DFT results

When Cs₂BaCeO₄ in P2/m, no. 10 is calculated with r2SCAN, the energy above hull is 21 meV/atom, the cohesive energy is 4.93 eV/atom and the density is 5.86 g/cm³.
We ran r²SCAN+rVV10 on K₈OI₃Br₃ in R3̄m, no. 166 and found that its energy above hull is 40 meV/atom, its cohesive energy is 2.96 eV/atom, its density is 2.66 g/cm³ and its formation energy with spin-orbit coupling is -1.683 eV/atom.
We ran r²SCAN+rVV10 on K₂PdWS₄ in Fddd, no. 70 and found that its energy above hull is 40 meV/atom, its cohesive energy is 4.36 eV/atom, its density is 4.05 g/cm³ and its formation energy with spin-orbit coupling is -0.973 eV/atom.
When CsPdGaF₆ in P312, no. 149 is calculated with r2SCAN, the energy above hull is 25 meV/atom, the cohesive energy is 3.90 eV/atom and the density is 4.16 g/cm³.
We ran r²SCAN+rVV10 on Tl2ThSnTe4 in P2/m and found that its energy above hull is 10 meV/atom, its cohesive energy is 3.82 eV/atom, its density is 7.38 g/cm³ and its formation energy with spin-orbit coupling is -0.719 eV/atom.
We ran r2SCAN on LiNbO3-type zinc metastannate and found that its energy above hull is 32 meV/atom, its cohesive energy is 4.39 eV/atom, its density is 6.86 g/cm³ and its formation energy with spin-orbit coupling is -1.739 eV/atom.
We ran r2SCAN on Zn₂MnPd₂O₈ in C2/m, no. 12 and found that its energy above hull is 39 meV/atom, its cohesive energy is 4.03 eV/atom and its density is 6.18 g/cm³.
We ran r²SCAN+rVV10 on C₁₀H₈N₂O₂ in Pc, no. 7 and found that its energy above hull is 205 meV/atom, its cohesive energy is 5.24 eV/atom and its density is 1.58 g/cm³.
We ran r²SCAN+U+rVV10 on KPbCuBr₅ in C2/c, no. 15 and found that its energy above hull is 86 meV/atom, its density is 4.32 g/cm³ and its formation energy with spin-orbit coupling is -0.951 eV/atom.
When Sr2I3Cl in C2/m is calculated with r²SCAN+rVV10, the energy above hull is 28 meV/atom, the cohesive energy is 3.77 eV/atom, the density is 4.12 g/cm³ and the formation energy with spin-orbit coupling is -2.166 eV/atom.
We ran r²SCAN+U on Cu₃NiF₆ in C2/m, no. 12 and found that its energy above hull is 154 meV/atom and its density is 4.49 g/cm³.
We ran r²SCAN+rVV10 on C₁₆H₁₆BrNO₄ in Cc, no. 9 and found that its energy above hull is 267 meV/atom, its cohesive energy is 4.89 eV/atom and its density is 1.59 g/cm³.
We ran r²SCAN+rVV10 on Na₂InNpCl₆ in R3, no. 146 and found that its energy above hull is 69 meV/atom, its cohesive energy is 3.77 eV/atom, its density is 3.59 g/cm³ and its formation energy with spin-orbit coupling is -1.980 eV/atom.
When C₂₄H₃₄N₄NiS₄ in P1̄, no. 2 is calculated with r²SCAN+rVV10, the energy above hull is 161 meV/atom, the cohesive energy is 4.56 eV/atom and the density is 1.45 g/cm³.
When CaAcAsTe in R3m, no. 160 is calculated with r²SCAN+rVV10, the energy above hull is 49 meV/atom, the cohesive energy is 4.71 eV/atom, the density is 5.96 g/cm³ and the formation energy with spin-orbit coupling is -1.799 eV/atom.
We ran r²SCAN+U on BaMnFeF7 in C2/c and found that its energy above hull is 0.0 meV/atom and its density is 4.68 g/cm³.
When C12H26O2 in P21/c is calculated with r²SCAN+rVV10, the energy above hull is 64 meV/atom, the cohesive energy is 4.25 eV/atom and the density is 1.19 g/cm³.
We ran r²SCAN+U on Sr₂CoTcO₆ in P1̄, no. 2 and found that its energy above hull is 0.0 meV/atom and its density is 5.83 g/cm³.
When ZnCl6 in P-1 is calculated with r²SCAN+rVV10, the energy above hull is 53 meV/atom, the cohesive energy is 2.04 eV/atom and the density is 2.80 g/cm³.
We ran r2SCAN on CsNa₈B₂₁O₃₆ in I4̄, no. 82 and found that its energy above hull is 0.0 meV/atom, its cohesive energy is 6.21 eV/atom and its density is 2.49 g/cm³.
We ran r²SCAN+rVV10 on Cs₃Y₃USe₈ in R3̄m, no. 166 and found that its energy above hull is 0.0 meV/atom, its cohesive energy is 4.81 eV/atom, its density is 5.00 g/cm³ and its formation energy with spin-orbit coupling is -1.947 eV/atom.
When KFeInF₆ in C2/c, no. 15 is calculated with r²SCAN+U, the energy above hull is 33 meV/atom and the density is 3.57 g/cm³.
We ran r2SCAN on Ag₂CuF₆ in P2₁/c, no. 14 and found that its energy above hull is 19 meV/atom, its cohesive energy is 3.14 eV/atom and its density is 5.35 g/cm³.
Experimentally, AgGaSe2 (I-42d) has a cohesive energy of 3.651 eV per atom (mass spectrometry) and a density of 5.7 g/cm³ (chalcopyrite, 298 K). We ran r2SCAN on chalcopyrite AGSe and found that its energy above hull is 0.0 meV/atom, its cohesive energy is 3.23 eV/atom and its density is 5.60 g/cm³.
When C3H6Cl4CuN2O in P21/c is calculated with r²SCAN+rVV10, the energy above hull is 147 meV/atom, the cohesive energy is 3.97 eV/atom and the density is 2.22 g/cm³.
We ran r²SCAN+rVV10 on C₂₆H₂₆Br₂O₂P₂ in P1̄, no. 2 and found that its energy above hull is 138 meV/atom, its cohesive energy is 4.92 eV/atom and its density is 1.62 g/cm³.
When CsVMoO₆ in P3, no. 143 is calculated with r2SCAN, the energy above hull is 48 meV/atom, the cohesive energy is 5.43 eV/atom and the density is 4.12 g/cm³.
When NaVOF₄ in P2₁/c, no. 14 is calculated with r2SCAN, the energy above hull is 0.0 meV/atom, the cohesive energy is 4.72 eV/atom and the density is 2.98 g/cm³.
When Ba₂YInO₅ in Cmc2₁, no. 36 is calculated with r2SCAN, the energy above hull is 41 meV/atom, the cohesive energy is 5.58 eV/atom and the density is 6.19 g/cm³.
We ran r2SCAN on YMg₃P₃ in P6₃/mmc, no. 194 and found that its energy above hull is 52 meV/atom, its cohesive energy is 3.84 eV/atom and its density is 2.73 g/cm³.
When Ca2CuAl in R3m is calculated with r²SCAN+rVV10, the energy above hull is 75 meV/atom, the cohesive energy is 3.22 eV/atom and the density is 2.48 g/cm³.
When Tl₂NpO₄ in I4/mmm, no. 139 is calculated with r2SCAN, the energy above hull is 0.0 meV/atom, the cohesive energy is 4.97 eV/atom, the density is 9.04 g/cm³ and the formation energy with spin-orbit coupling is -2.109 eV/atom.